DFT results

ScHf4Ru5 in P4/mmm | DFT (r2SCAN) | C_abs/V of a small sphere in water (400–700 nm): 11 μm²/μm³ | C_abs/V of a small sphere in water (700–1350 nm): 4.3 μm²/μm³
trigonal NiPd2Sb6 in P-31m | DFT (r2SCAN) | C_abs/V of a small sphere in water (400–700 nm): 12 μm²/μm³ | C_abs/V of a small sphere in water (700–1350 nm): 3.4 μm²/μm³
tetragonal Ru2NbSi in P4/mmm | DFT (r2SCAN) | C_abs/V of a small sphere in water (400–700 nm): 9.4 μm²/μm³ | C_abs/V of a small sphere in water (700–1350 nm): 5.9 μm²/μm³
tetragonal ScZr2Ti2 in P4/mbm | DFT (r2SCAN) | C_abs/V of a small sphere in water (400–700 nm): 13 μm²/μm³ | C_abs/V of a small sphere in water (700–1350 nm): 4.1 μm²/μm³
Pd5InS in P4/mmm | DFT (r2SCAN) | C_abs/V of a small sphere in water (400–700 nm): 18 μm²/μm³ | C_abs/V of a small sphere in water (700–1350 nm): 3.7 μm²/μm³
orthorhombic MoCoB3 in Cmcm | DFT (r2SCAN) | C_abs/V of a small sphere in water (400–700 nm): 14 μm²/μm³ | C_abs/V of a small sphere in water (700–1350 nm): 3.7 μm²/μm³
TaNb12Bi3 in Pmmm | DFT (r2SCAN) | C_abs/V of a small sphere in water (400–700 nm): 11 μm²/μm³ | C_abs/V of a small sphere in water (700–1350 nm): 3.5 μm²/μm³
Mg2IrGe2 in P4/mbm | DFT (r2SCAN) | C_abs/V of a small sphere in water (400–700 nm): 12 μm²/μm³ | C_abs/V of a small sphere in water (700–1350 nm): 5.9 μm²/μm³
cubic HfTaCr4 in F-43m | DFT (r2SCAN) | C_abs/V of a small sphere in water (400–700 nm): 8.5 μm²/μm³ | C_abs/V of a small sphere in water (700–1350 nm): 2.2 μm²/μm³
monoclinic Sr2Au2Ga in C2/c | DFT (r2SCAN) | C_abs/V of a small sphere in water (400–700 nm): 33 μm²/μm³ | C_abs/V of a small sphere in water (700–1350 nm): 5.3 μm²/μm³
tetragonal Sr2Pt4In3Sb in P-4m2 | DFT (r2SCAN) | C_abs/V of a small sphere in water (400–700 nm): 28 μm²/μm³ | C_abs/V of a small sphere in water (700–1350 nm): 4.2 μm²/μm³
monoclinic Hf5TiN5 in C2/m | DFT (r2SCAN) | C_abs/V of a small sphere in water (400–700 nm): 23 μm²/μm³ | C_abs/V of a small sphere in water (700–1350 nm): 5.3 μm²/μm³
tetragonal YTaGa in P4/nmm | DFT (r2SCAN) | C_abs/V of a small sphere in water (400–700 nm): 17 μm²/μm³ | C_abs/V of a small sphere in water (700–1350 nm): 4.7 μm²/μm³
tetragonal Sr4YZn5 in P4/mmm | DFT (r2SCAN) | C_abs/V of a small sphere in water (400–700 nm): 31 μm²/μm³ | C_abs/V of a small sphere in water (700–1350 nm): 7.4 μm²/μm³
tetragonal Y4CON2 in I4/mmm | DFT (r2SCAN) | C_abs/V of a small sphere in water (400–700 nm): 12 μm²/μm³ | C_abs/V of a small sphere in water (700–1350 nm): 5.9 μm²/μm³
B2 zirconium cobalt | DFT (r2SCAN) | C_abs/V of a small sphere in water (400–700 nm): 11 μm²/μm³ | C_abs/V of a small sphere in water (700–1350 nm): 7.4 μm²/μm³
orthorhombic PdBiSb in Pmn2_1 | r²SCAN+rVV10 | C_abs/V of a small sphere in water (400–700 nm): 12 μm²/μm³ | C_abs/V of a small sphere in water (700–1350 nm): 4.1 μm²/μm³
tetragonal CaAuGa5 in P4/mmm | DFT (r2SCAN) | C_abs/V of a small sphere in water (400–700 nm): 13 μm²/μm³ | C_abs/V of a small sphere in water (700–1350 nm): 3.3 μm²/μm³
tetragonal ZrPt5Al in P4/mmm | DFT (r2SCAN) | C_abs/V of a small sphere in water (400–700 nm): 7.4 μm²/μm³ | C_abs/V of a small sphere in water (700–1350 nm): 2.8 μm²/μm³
hexagonal LaNiSi in P6_3/mmc | DFT (r2SCAN) | C_abs/V of a small sphere in water (400–700 nm): 24 μm²/μm³ | C_abs/V of a small sphere in water (700–1350 nm): 5.8 μm²/μm³
orthorhombic Sc4TeSe2 in Cmcm | DFT (r2SCAN) | C_abs/V of a small sphere in water (400–700 nm): 30 μm²/μm³ | C_abs/V of a small sphere in water (700–1350 nm): 7.5 μm²/μm³
tetragonal Sr2MgIn3Sn4 in P-4m2 | DFT (r2SCAN) | C_abs/V of a small sphere in water (400–700 nm): 12 μm²/μm³ | C_abs/V of a small sphere in water (700–1350 nm): 5.1 μm²/μm³
hexagonal Mg2Ga in P-62m | DFT (r2SCAN) | C_abs/V of a small sphere in water (400–700 nm): 6.7 μm²/μm³ | C_abs/V of a small sphere in water (700–1350 nm): 2.4 μm²/μm³
monoclinic Ti4GaSn in C2/m | DFT (r2SCAN) | C_abs/V of a small sphere in water (400–700 nm): 12 μm²/μm³ | C_abs/V of a small sphere in water (700–1350 nm): 4.4 μm²/μm³